Calculations on ZrTbSb in I4/mmm with r²SCAN+rVV10 yield a number of 5p electrons per antimony atom in filled states of 3.7 and a mean energy of the filled antimony 5p states measured from the Fermi level of -3.22 eV.
With r²SCAN+rVV10, we obtain for a (11-1) slab of NiS6F2 in C2/m (terminated by 2 S over F, from the bulk band edges) a surface electron affinity (EA) of 4.60 eV.
With r²SCAN+U, we obtain for EuB2Se4 in I422 an average spin moment per Eu atom including induced moments of 6.99 Bohr magnetons.
Calculations on Al2SSe2 in Imm2 with SCAN (remark: doubtful: it includes the strain energy of another functional's geometry) yield a ΔH_f of -1.07 eV per atom.
With vdW-DF3-opt2, we obtain for hcp Y an elastic constant C11 of 68.3 GPa and an elastic constant C13 of 24.6 GPa. In experiments on Y (P63/mmc), the C11 is 77.9 GPa (hcp, single crystal, 300 K) and the C13 is 21 GPa (hcp, single crystal, 350 K).
With r²SCAN, we obtain for Y4ZnIn3 in P4/mmm a V_zz(Zn) of 3.01 ×10²¹ V/m², an EFG asymmetry parameter η at the Zn site of 0.00, a magnitude of e²qQ/h at the Zn site of 8.88 MHz and a highest nuclear quadrupole resonance frequency of zinc of 2.66 MHz.
Calculations on InGa3BP5 in R3m with PBEsol yield a volume of 19.3 Å³/atom.
Calculations on ZnNaRbS2 in C2/c with r²SCAN+rVV10 yield an E above hull of 17 meV atom⁻¹, an atomization energy per atom of 3.17 eV per atom and a ρ of 3.17 g/cm3.
With r²SCAN, we obtain for AlCr3VS8 in R3m (at 300 K) a cutoff frequency for 50% of the phonon heat transport in 100 nm grains of 74 cm⁻¹ and a cutoff frequency for 90% of the phonon heat transport in 100 nm grains of 168 cm⁻¹.
With r²SCAN+rVV10, we obtain for PuRbCsBr6 in P-31c an electron DOS effective mass of 14 mₑ, a N_c at 300 K of 1.4e+21 cm⁻³, a gap to the next-higher conduction band in the same spin channel of 0.00 eV, a separation between the spin-up and spin-down conduction band minima of 1.12 eV, a hole effective mass m_p* of 3.8 mₑ and a m*_DOS,h of 5.0 mₑ.
Calculations on CuPt5W4 in P4/mmm with r²SCAN yield an interband imaginary permittivity ε″ at 0.5 eV of 87, an interband imaginary permittivity ε″ at 0.75 eV of 51, an interband imaginary permittivity ε″ at 1 eV of 46, an interband imaginary permittivity ε″ at 1.25 eV of 40, an interband imaginary permittivity ε″ at 1.5 eV of 36 and an interband imaginary permittivity ε″ at 2 eV of 27.
Calculations on BaSrMg2Bi4 in I4mm with r²SCAN+rVV10 yield a shortest Mg–Bi bond length of 2.95 Å, a minimum Bi–Bi interatomic distance of 3.28 Å, a shortest Sr–Bi bond length of 3.51 Å and a shortest Ba–Bi bond length of 3.64 Å.